DFT results

With PET-MAD-S 1.6 (machine-learned potential), we obtain for AlBAs₂ (space group P-4m2, #115) a volume of 18 Å³/atom. With MACE-MPA-0 (machine-learned potential), we obtain for LiAlSi (space group F-43m) (+1% biaxial strain in the (110) plane) an energy relative to the unstrained cell of 1.389 meV/atom and a mean in-plane stress, positive in tension of 1.271 GPa.